Simulation summary

rhombohedral Ba2SSe [R-3m] by r2SCAN meta-GGA => c33 64.13 GPa, c44 31.73 GPa, Poisson's ratio (Voigt–Reuss–Hill average) 0.250, aggregate compressional wave velocity V_P 3.984 km s⁻¹, polycrystalline shear wave velocity 2.300 km s⁻¹, Debye characteristic temperature from elastic data 232.8 K
monoclinic YTa(PO4)2(SO4) [Cc] by r2SCAN meta-GGA => frequency of the most intense Raman mode 1000 cm⁻¹, percentage of the total Raman spectral area in the strongest line 11, absolute Raman scattering efficiency of the strongest line 41 ×10⁻⁹ per cm per sr, Raman efficiency summed over all modes 390 ×10⁻⁹ per cm per sr, mean optical dielectric constant 2.76